{"compound": "trigonal YGa4AlAs6", "space_group": "P3m1", "method": "r2SCAN meta-GGA", "unit-cell volume [Å³]": 293.0, "number of formula units Z": 1, "volume per atom [Å³]": 24.42}
{"compound": "monoclinic In2GaAs3", "space_group": "Cc", "method": "DFT (PBE)", "conventional cell volume (Z = 4) [Å³]": 662.0}
{"compound": "monoclinic AgSeS8", "space_group": "C2", "method": "DFT (PBE)", "volume of the conventional unit cell (40 atoms) [Å³]": 1304}
{"compound": "rhombohedral NaNdO2", "space_group": "R-3m", "method": "r2SCAN meta-GGA", "unit cell volume (hexagonal axes, 12 atoms) [Å³]": 184.3, "volume per atom [Å³]": 15.36}
{"compound": "tetragonal Cs2SbOF5", "space_group": "I4mm", "method": "r2SCAN meta-GGA", "unit-cell volume [Å³]": 392.7, "number of atoms in the cell": 18}
{"compound": "cubic CeCu2In", "space_group": "Fm-3m", "method": "r2SCAN meta-GGA", "unit cell volume [Å³]": 306.6, "number of atoms in the cell": 16, "volume per atom [Å³]": 19.16}
{"compound": "tetragonal K3Fe2NiF9", "space_group": "P4/mmm", "method": "PBE+U", "conventional cell volume [Å³]": 214.5, "number of formula units Z": 1}
{"compound": "orthorhombic BaCu3O4", "space_group": "Cmmm", "method": "MACE-MPA-0 (machine-learned potential)", "unit cell volume [Å³]": 250.2, "number of atoms in the cell": 16}
{"compound": "hexagonal ZnZr6Sn", "space_group": "P-6m2", "method": "PET-OMAD-S (machine-learned potential)", "unit cell volume [Å³]": 165.9, "number of formula units Z": 1}
{"compound": "trigonal GdMn2Sb2", "space_group": "P-3m1", "method": "DFT (PBE)", "unit cell volume [Å³]": 124.7, "number of formula units Z": 1}
{"compound": "monoclinic BaSr3Sn2O8", "space_group": "Cm", "method": "SevenNet-l3i5 (machine-learned potential)", "unit-cell volume (28 atoms) [Å³]": 444.0, "volume per atom [Å³]": 15.86}
{"compound": "monoclinic Cs2I2S5O", "space_group": "Cm", "method": "r2SCAN meta-GGA", "unit-cell volume [Å³]": 634.0, "number of atoms in the cell": 20}
{"compound": "Na2CaPd2", "space_group": "Pnma", "method": "r2SCAN meta-GGA", "cell volume V (20 atoms) [Å³]": 456.2, "volume per atom [Å³]": 22.81}
{"compound": "In4N2PSb", "space_group": "Cm", "method": "r2SCAN+rVV10", "unit cell volume (Z = 2) [Å³]": 357.7}
{"compound": "trigonal CdZnSe2", "space_group": "P3m1", "method": "MACE-MPA-0 (machine-learned potential)", "volume of the unit cell [Å³]": 107.5, "number of formula units Z": 1}
{"compound": "tetragonal Sr2VSi2O8", "space_group": "P4bm", "method": "r2SCAN+U", "unit-cell volume (26 atoms) [Å³]": 351.5}
{"compound": "monoclinic C16H12N2", "space_group": "P21/c", "method": "r2SCAN+rVV10", "unit cell volume (Z = 2) [Å³]": 520.2}
{"compound": "tetragonal BaCuPTe4", "space_group": "I-4", "method": "SevenNet-l3i5 (machine-learned potential)", "cell volume [Å³]": 500.9, "number of formula units Z": 2}
{"compound": "BaTi4O9", "space_group": "Pmmn", "method": "HSEsol", "cell volume (Z = 2) [Å³]": 338.2, "volume per atom [Å³]": 12.08}
{"compound": "monoclinic CrTeO6", "space_group": "P21", "method": "r2SCAN+rVV10", "volume of the unit cell (16 atoms) [Å³]": 206.9}
{"compound": "cubic LiRh2Ge", "space_group": "Fm-3m", "method": "DFT (PBEsol)", "conventional cell volume (Z = 4) [Å³]": 198.7, "volume per atom [Å³]": 12.42}
{"compound": "SnGeScSb3Te8", "space_group": "Pm", "method": "PET-OMat-S (machine-learned potential)", "volume of the unit cell (14 atoms) [Å³]": 453.0}
{"compound": "orthorhombic CaMgRh2N2", "space_group": "Fmmm", "method": "HISS", "unit-cell volume [Å³]": 686.4, "number of atoms in the cell": 48, "volume per atom [Å³]": 14.30}
{"compound": "monoclinic Ta2WMo2O14", "space_group": "C2/m", "method": "r2SCAN+rVV10", "conventional cell volume [Å³]": 546.8, "number of atoms in the cell": 38}